- CaCdSn2Se4 (space group P2/m), In-for-Sn substitution, Wyckoff 1f, x = 0, y = 0.5, z = 0.5, most favourable chemical potentials for this defect: r²SCAN+rVV10 with HSE06 band edges (remark: further charges may be stable) formation energy at the VBM for charge state +1 -0.10 eV, formation energy at the VBM for charge state -1 0.41 eV
- stannite Cu2CdGeTe4, Sb-for-Ge substitution, under the most favorable growth conditions for the defect: r²SCAN+rVV10 with HSE06 band edges formation energy at the VBM for charge state +1 0.57 eV, formation energy at the VBM for charge state 0 1.05 eV, formation energy at the VBM for charge state -1 1.93 eV
- Mg2SnS4 (space group Pnma), Cr on Sn's site, in the growth that favours it most: r²SCAN with HSE06 band edges formation energy at the VBM for charge state +2 0.10 eV, formation energy at the VBM for charge state +1 0.59 eV, formation energy at the VBM for charge state 0 1.28 eV, formation energy at the VBM for charge state -1 3.29 eV, formation energy at the VBM for charge state -2 6.42 eV, formation energy at the VBM for charge state -3 9.67 eV
- AgZn2AlTe4 (space group I-42m), Al-on-Zn antisite, under the most favorable growth conditions for the defect: r²SCAN+rVV10 with HSE06 band edges formation energy at the VBM for charge state +1 -0.49 eV, formation energy at the VBM for charge state -1 3.36 eV
- Ca2ZnN2 (space group I4/mmm), Al-for-Zn substitution, under the most favorable growth conditions for the defect: r²SCAN with HSE06 band edges formation energy at the VBM for charge state +1 0.64 eV
- WSeS (space group P-3m1), Pm on W's site, in the growth that favours it most: r²SCAN+rVV10 with HSE06 band edges (remark: further charges may be stable) formation energy at the VBM for charge state +1 5.14 eV, formation energy at the VBM for charge state 0 4.94 eV, formation energy at the VBM for charge state -1 5.26 eV
- ZnBe3Se4 (space group P-43m), F-for-Se substitution, under the most favorable growth conditions for the defect: r²SCAN with HSE06 band edges formation energy at the VBM for charge state +1 0.47 eV, formation energy at the VBM for charge state 0 2.93 eV, formation energy at the VBM for charge state -1 4.85 eV
- SrGa2Ge2O8 (space group P21/c), La-for-Sr substitution, under the most favorable growth conditions for the defect: r²SCAN with HSE06 band edges (remark: further charges may be stable) formation energy at the VBM for charge state +1 -3.22 eV
- 6H-ZnS (space group P63mc), Li on Zn's site, site 2a at 0 0 0, in the growth that favours it most: r²SCAN with HSE06 band edges (remark: further charges may be stable) formation energy at the VBM for charge state +1 1.40 eV, formation energy at the VBM for charge state -1 1.53 eV
- 4H-SiC (space group P63mc), Ca on Si's site, site 2a at 0 0 0, in the growth that favours it most: r²SCAN with HSE06 band edges formation energy at the VBM for charge state +2 5.52 eV, formation energy at the VBM for charge state +1 5.14 eV, formation energy at the VBM for charge state 0 5.91 eV, formation energy at the VBM for charge state -1 7.20 eV, formation energy at the VBM for charge state -2 8.95 eV
- ZrW2O8 (space group P213), Cl-for-O substitution, 4a site at x = 0.48, y = 0.48, z = 0.48, growth conditions giving the lowest defect formation energy: r²SCAN with HSE06 band edges (remark: further charges may be stable) formation energy at the VBM for charge state +1 -2.87 eV, formation energy at the VBM for charge state 0 1.01 eV
- hexagonal Y2O2S (space group P-3m1), N on O's site, in the growth that favours it most: r²SCAN with HSE06 band edges (remark: further charges may be stable) formation energy at the VBM for charge state 0 1.61 eV, formation energy at the VBM for charge state -1 2.77 eV
- alpha-quartz GeO2, O vacancy, under the most favorable growth conditions for the defect: r²SCAN with HSE06 band edges (remark: further charges may be stable) formation energy at the VBM for charge state +2 -4.32 eV, formation energy at the VBM for charge state 0 0.62 eV
- SiO2 (space group I-42d), O vacancy, under the most favorable growth conditions for the defect: r²SCAN with HSE06 band edges (remark: further charges may be stable) formation energy at the VBM for charge state 0 1.04 eV
- NaPbB5O9 (space group P21/c), Bi-for-Pb substitution, under the most favorable growth conditions for the defect: r²SCAN with HSE06 band edges (remark: further charges may be stable) formation energy at the VBM for charge state +1 -2.45 eV, formation energy at the VBM for charge state 0 1.52 eV, formation energy at the VBM for charge state -1 6.31 eV
- Sr2BN2F (space group Pnma), Tb-for-Sr substitution, 4c site (0.03, 0.25, 0.16), most favorable growth conditions for this defect: r²SCAN with HSE06 band edges formation energy at the VBM for charge state +1 -2.03 eV
- weberite Ca2Sb2O7, Cl-for-O substitution, Wyck. 8h, x/a = 0, y/b = 0.09, z/c = 0.27, allowed chemical potentials that minimize the defect's E_f: r²SCAN with HSE06 band edges (remark: further charges may be stable) formation energy at the VBM for charge state -1 6.35 eV
- YIrF6 (space group R-3), interstitial H, under the most favorable growth conditions for the defect: r²SCAN with HSE06 band edges formation energy at the VBM for charge state +1 0.56 eV, formation energy at the VBM for charge state 0 2.70 eV, formation energy at the VBM for charge state -1 3.66 eV
- litharge (PbO), La-for-Pb substitution, under the most favorable growth conditions for the defect: r²SCAN+rVV10 with HSE06 band edges (remark: further charges may be stable) formation energy at the VBM for charge state 0 2.06 eV
- gamma-BiB3O6 (space group P21/c), O self-interstitial, under the most favorable growth conditions for the defect: r²SCAN with HSE06 band edges (remark: further charges may be stable) formation energy at the VBM for charge state +1 1.96 eV, formation energy at the VBM for charge state 0 2.94 eV, formation energy at the VBM for charge state -1 6.12 eV, formation energy at the VBM for charge state -2 8.78 eV
- GeSi3 (space group P-4m2), C on Ge's site, in the growth that favours it most: r²SCAN with HSE06 band edges formation energy at the VBM for charge state 0 2.08 eV
- CrVO4-type InPO4 (space group Cmcm), Nd-for-In substitution, under the most favorable growth conditions for the defect: r²SCAN with HSE06 band edges formation energy at the VBM for charge state 0 1.11 eV
- 1T-ZrS2 (space group P-3m1), interstitial Li, under the most favorable growth conditions for the defect: r²SCAN+rVV10 with HSE06 band edges formation energy at the VBM for charge state +1 -1.47 eV, formation energy at the VBM for charge state 0 0.19 eV
- kesterite Ag2ZnGeS4 (space group I-4), Zn on Ge's site, in the growth that favours it most: r²SCAN with HSE06 band edges formation energy at the VBM for charge state -2 3.46 eV
- Ag4CdSi2S7 (space group Cc), Ag vacancy, 4a site at x = 0.22, y = 0.3, z = 0.08, growth conditions giving the lowest defect formation energy: r²SCAN with HSE06 band edges (remark: further charges may be stable) formation energy at the VBM for charge state +1 0.80 eV, formation energy at the VBM for charge state -1 1.15 eV
- Ba4In2Te2Se5 (space group P4/mbm), Sn-for-In substitution, under the most favorable growth conditions for the defect: r²SCAN+rVV10 with HSE06 band edges formation energy at the VBM for charge state +1 -0.86 eV, formation energy at the VBM for charge state 0 0.57 eV, formation energy at the VBM for charge state -1 2.25 eV
- B2CS (space group I-42d), P-for-C substitution, under the most favorable growth conditions for the defect: r²SCAN with HSE06 band edges formation energy at the VBM for charge state +1 0.52 eV, formation energy at the VBM for charge state 0 2.67 eV
- LaRhO3 (space group Pnma), C-for-O substitution, 4c site (0.48, 0.25, 0.6), most favorable growth conditions for this defect: r²SCAN with HSE06 band edges (remark: further charges may be stable) formation energy at the VBM for charge state +1 4.46 eV, formation energy at the VBM for charge state 0 5.70 eV
- BaYCuSe3 (space group Cmcm), Cu on Y's site, in the growth that favours it most: r²SCAN+rVV10 with HSE06 band edges formation energy at the VBM for charge state +2 2.13 eV, formation energy at the VBM for charge state -1 1.95 eV, formation energy at the VBM for charge state -2 2.67 eV
- chalcopyrite BeGeAs2, Al-for-Be substitution, under the most favorable growth conditions for the defect: r²SCAN with HSE06 band edges formation energy at the VBM for charge state +1 -0.06 eV, formation energy at the VBM for charge state 0 1.20 eV
- cubic Sc2O3 (space group Ia-3), Sc vacancy, site 8a at 0 0 0, in the growth that favours it most: r²SCAN with HSE06 band edges formation energy at the VBM for charge state +2 4.59 eV, formation energy at the VBM for charge state +1 5.44 eV, formation energy at the VBM for charge state 0 6.58 eV, formation energy at the VBM for charge state -2 8.95 eV, formation energy at the VBM for charge state -3 10.66 eV
- Zn2TeSe (space group R3m), Fe on Zn's site, site 3a at 0 0 0, in the growth that favours it most: r²SCAN+rVV10 with HSE06 band edges formation energy at the VBM for charge state +1 0.10 eV, formation energy at the VBM for charge state 0 0.46 eV, formation energy at the VBM for charge state -1 2.08 eV